DFT results

ScPt2Si3 [C2/m, #12] | r2SCAN meta-GGA | elastic stiffness constant C46 -3.6 GPa
TiRh5As [P4/mmm, #123] | r2SCAN meta-GGA | elastic stiffness constant C11 353 GPa | elastic stiffness constant C12 163 GPa | elastic stiffness constant C13 177 GPa | elastic stiffness constant C33 307 GPa | elastic stiffness constant C44 123 GPa | elastic stiffness constant C66 151 GPa
Ca2Zn2Al3 [C2/m] | r2SCAN meta-GGA | elastic stiffness constant C44 44.8 GPa | elastic stiffness constant C55 34.7 GPa | elastic stiffness constant C66 40.4 GPa | elastic stiffness constant C15 2.8 GPa | elastic stiffness constant C25 -6.7 GPa | elastic stiffness constant C35 -6.1 GPa
SrRuAl4 [Pmma, #51] | r2SCAN meta-GGA | elastic stiffness constant C11 121 GPa | elastic stiffness constant C12 55.6 GPa | elastic stiffness constant C13 24.7 GPa | elastic stiffness constant C22 135 GPa | elastic stiffness constant C23 33.4 GPa | elastic stiffness constant C33 81.9 GPa
Mg2HfIn3 [Cmmm, #65] | r2SCAN meta-GGA | elastic stiffness constant C44 46.2 GPa | elastic stiffness constant C55 49.4 GPa | elastic stiffness constant C66 41.3 GPa
SrSn [Cmcm, #63] | r2SCAN meta-GGA | elastic stiffness constant C44 21.1 GPa | elastic stiffness constant C55 34.4 GPa | elastic stiffness constant C66 17.0 GPa
CuInGa2 [Cmcm] | r2SCAN meta-GGA | elastic stiffness constant C11 104 GPa | elastic stiffness constant C12 52.9 GPa | elastic stiffness constant C13 61.2 GPa | elastic stiffness constant C22 102 GPa | elastic stiffness constant C23 68.8 GPa | elastic stiffness constant C33 86.8 GPa
Mg2MnNbO6 [P1] | r2SCAN+U | elastic stiffness constant C44 80.0 GPa | elastic stiffness constant C55 95.0 GPa | elastic stiffness constant C66 93.4 GPa | elastic stiffness constant C14 1.9 GPa | elastic stiffness constant C15 -9.8 GPa | elastic stiffness constant C16 14.4 GPa
InRuO4 [P2_1/c, #14] | r2SCAN meta-GGA | elastic stiffness constant C44 129 GPa | elastic stiffness constant C55 90.0 GPa | elastic stiffness constant C66 144 GPa | elastic stiffness constant C15 47.0 GPa | elastic stiffness constant C25 -13.3 GPa | elastic stiffness constant C35 35.4 GPa
TaFeRh2 [P4/mmm] | r2SCAN meta-GGA | elastic stiffness constant C11 329 GPa | elastic stiffness constant C12 181 GPa | elastic stiffness constant C13 198 GPa | elastic stiffness constant C33 385 GPa | elastic stiffness constant C44 135 GPa | elastic stiffness constant C66 142 GPa
NiTeSe [Cm] | r2SCAN+rVV10 (remark: elastically unstable) | elastic stiffness constant C11 116 GPa | elastic stiffness constant C12 54.0 GPa | elastic stiffness constant C13 28.0 GPa | elastic stiffness constant C22 126 GPa | elastic stiffness constant C23 28.1 GPa | elastic stiffness constant C33 47.0 GPa
BaGa4Sb2O12 [I4/m] | r2SCAN meta-GGA | elastic stiffness constant C11 179 GPa | elastic stiffness constant C12 141 GPa | elastic stiffness constant C13 102 GPa | elastic stiffness constant C33 341 GPa | elastic stiffness constant C44 77.1 GPa | elastic stiffness constant C66 59.8 GPa
Mg4RhIn3 [P4/mmm] | r2SCAN meta-GGA | elastic stiffness constant C11 98.5 GPa | elastic stiffness constant C12 36.6 GPa | elastic stiffness constant C13 50.6 GPa | elastic stiffness constant C33 57.6 GPa | elastic stiffness constant C44 18.4 GPa | elastic stiffness constant C66 40.1 GPa
TmCr4Al8 [I4/mmm, #139] | r2SCAN meta-GGA | elastic stiffness constant C11 237 GPa | elastic stiffness constant C12 29.9 GPa | elastic stiffness constant C13 41.7 GPa | elastic stiffness constant C33 190 GPa | elastic stiffness constant C44 88.2 GPa | elastic stiffness constant C66 75.1 GPa
TiVW [Imma, #74] | r2SCAN meta-GGA | elastic stiffness constant C11 313 GPa | elastic stiffness constant C12 153 GPa | elastic stiffness constant C13 155 GPa | elastic stiffness constant C22 233 GPa | elastic stiffness constant C23 166 GPa | elastic stiffness constant C33 252 GPa
Ca4Cu [C2/m, #12] | r2SCAN meta-GGA | elastic stiffness constant C11 30.0 GPa | elastic stiffness constant C12 7.6 GPa | elastic stiffness constant C13 22.0 GPa | elastic stiffness constant C22 42.2 GPa | elastic stiffness constant C23 14.4 GPa | elastic stiffness constant C33 28.2 GPa
K4Na2Pd(HIO6)2·8H2O [P-1, #2] | r2SCAN meta-GGA | elastic stiffness constant C44 13.3 GPa | elastic stiffness constant C55 4.7 GPa | elastic stiffness constant C66 16.1 GPa | elastic stiffness constant C14 -1.6 GPa | elastic stiffness constant C15 1.7 GPa | elastic stiffness constant C16 -0.1 GPa
Sc5AsTe5 [C2/m] | r2SCAN+rVV10 | elastic stiffness constant C46 0.2 GPa
Ba3Ni6V2O8(AsO4)4 [P1, #1] | r2SCAN+U | elastic stiffness constant C44 48.5 GPa | elastic stiffness constant C55 59.6 GPa | elastic stiffness constant C66 44.5 GPa | elastic stiffness constant C14 -1.5 GPa | elastic stiffness constant C15 -0.4 GPa | elastic stiffness constant C16 1.9 GPa
Y5AlSi2 [I4/mcm] | r2SCAN meta-GGA | elastic stiffness constant C11 117 GPa | elastic stiffness constant C12 8.6 GPa | elastic stiffness constant C13 46.4 GPa | elastic stiffness constant C33 97.4 GPa | elastic stiffness constant C44 49.1 GPa | elastic stiffness constant C66 36.1 GPa
Sr(VO)2(PO4)2 [Fdd2, #43] | r2SCAN+U | elastic stiffness constant C11 143 GPa | elastic stiffness constant C12 62.1 GPa | elastic stiffness constant C13 102 GPa | elastic stiffness constant C22 237 GPa | elastic stiffness constant C23 75.2 GPa | elastic stiffness constant C33 233 GPa
Sr2Pt4Si3Sb [P-4m2, #115] | r2SCAN meta-GGA | elastic stiffness constant C11 172 GPa | elastic stiffness constant C12 72.9 GPa | elastic stiffness constant C13 108 GPa | elastic stiffness constant C33 167 GPa | elastic stiffness constant C44 48.1 GPa | elastic stiffness constant C66 24.7 GPa
CaBiCuS3 [P2_1/m, #11] | r2SCAN meta-GGA | elastic stiffness constant C46 0.7 GPa
Ba5As2OS [Cmc2_1, #36] | r2SCAN+rVV10 | elastic stiffness constant C11 73.9 GPa | elastic stiffness constant C12 29.3 GPa | elastic stiffness constant C13 26.4 GPa | elastic stiffness constant C22 44.4 GPa | elastic stiffness constant C23 26.0 GPa | elastic stiffness constant C33 35.3 GPa
GeSi2O6 [C2/c, #15] | r2SCAN meta-GGA | elastic stiffness constant C11 62.5 GPa | elastic stiffness constant C12 2.1 GPa | elastic stiffness constant C13 23.8 GPa | elastic stiffness constant C22 34.2 GPa | elastic stiffness constant C23 12.1 GPa | elastic stiffness constant C33 76.9 GPa
SrAuSn3 [I4mm, #107] | r2SCAN meta-GGA | elastic stiffness constant C11 65.1 GPa | elastic stiffness constant C12 58.1 GPa | elastic stiffness constant C13 47.3 GPa | elastic stiffness constant C33 81.4 GPa | elastic stiffness constant C44 14.5 GPa | elastic stiffness constant C66 13.0 GPa
C8H10 [P21/c] | r2SCAN+rVV10 | elastic stiffness constant C11 16.9 GPa | elastic stiffness constant C12 6.6 GPa | elastic stiffness constant C13 5.1 GPa | elastic stiffness constant C22 15.0 GPa | elastic stiffness constant C23 4.9 GPa | elastic stiffness constant C33 26.4 GPa
CrAsTe [P2_13, #198] | r2SCAN and PBEsol+U | elastic stiffness constant C11 164 GPa | elastic stiffness constant C12 33.3 GPa | elastic stiffness constant C44 49.0 GPa
HgV4O10 [C2/m, #12] | r2SCAN+U | elastic stiffness constant C44 45.0 GPa | elastic stiffness constant C55 31.1 GPa | elastic stiffness constant C66 27.0 GPa | elastic stiffness constant C15 7.6 GPa | elastic stiffness constant C25 22.7 GPa | elastic stiffness constant C35 33.7 GPa
Y3Ni2Sn4 [C2/m, #12] | r2SCAN meta-GGA | elastic stiffness constant C44 44.4 GPa | elastic stiffness constant C55 29.7 GPa | elastic stiffness constant C66 64.7 GPa | elastic stiffness constant C15 -1.3 GPa | elastic stiffness constant C25 11.9 GPa | elastic stiffness constant C35 -13.6 GPa
BiMnAlO5 [Pbam] | r2SCAN+U | elastic stiffness constant C11 253 GPa | elastic stiffness constant C12 121 GPa | elastic stiffness constant C13 126 GPa | elastic stiffness constant C22 366 GPa | elastic stiffness constant C23 122 GPa | elastic stiffness constant C33 335 GPa
monoclinic Tb2O3 | r2SCAN meta-GGA | elastic stiffness constant C44 40.5 GPa | elastic stiffness constant C55 76.3 GPa | elastic stiffness constant C66 97.8 GPa | elastic stiffness constant C15 20.1 GPa | elastic stiffness constant C25 19.1 GPa | elastic stiffness constant C35 -4.5 GPa